Computed values

According to r2SCAN+rVV10, InSiS3 (space group P1) has a unit cell volume (10 atoms) of 235.2 Å³ and a volume per atom of 23.52 Å³. At the DFT (r2SCAN) level, YInCu2Sn2S6 (space group C2) shows a unit cell volume of 516.5 Å³ and a number of atoms in the cell of 24. At the DFT (LDA) level, TaN (space group P-62m) shows a unit cell volume of 66.09 Å³, a number of atoms in the cell of 6 and a volume per atom of 11.01 Å³. At the r2SCAN0+SOC level, RbNaBr2 (space group R-3m) shows a unit cell volume (hexagonal axes) of 396.6 Å³ and a number of formula units Z of 3. According to r2SCAN0, Al6N5As (space group R3) has a unit cell volume (hexagonal axes, 36 atoms) of 424.3 Å³. According to hybrid DFT (HSE06), low-temperature orthorhombic NaCN (space group Pmmn) has a unit cell volume of 97.18 Å³ and a number of formula units Z of 2. According to r2SCAN+rVV10, KAg3Se2 (space group C2/m) has a unit cell volume of 278.6 Å³, a number of atoms in the cell of 12 and a volume per atom of 23.22 Å³. According to PET-OMat-S (machine-learned potential), TaNbCo6 (space group P4/mmm) has a unit cell volume of 96.42 Å³, a number of formula units Z of 1 and a volume per atom of 12.05 Å³. According to HSE06+D3, LiZn4AsSe3 (space group P63mc) has a unit cell volume (18 atoms) of 367.4 Å³. According to vdW-DF3-opt2, Nb3Te4 (space group P63/m) has a unit cell volume of 362.3 Å³ and a number of atoms in the cell of 14. According to DFT-PBEsol, Mo2VN (space group P63/mmc) has a unit cell volume (8 atoms) of 101.1 Å³. According to vdW-DF2, CaPdP (space group Pmc21) has a unit cell volume of 257.2 Å³ and a number of atoms in the cell of 12. At the DFT (r2SCAN) level, AgZn2AlSe4 (space group I-42m) shows a unit cell volume (Z = 2) of 378.1 Å³. At the r2SCAN+D3(BJ) level, VSeBr (space group P21/m) shows a unit cell volume (6 atoms) of 137.7 Å³ and a volume per atom of 22.95 Å³. According to DFT (r2SCAN), Li7AgGa8Te16 (space group P-4) has a unit cell volume (Z = 1) of 964.2 Å³. According to r2SCAN+rVV10, Bi4O4Se3 (space group Cm) has a unit cell volume of 428.6 Å³ and a number of atoms in the cell of 22.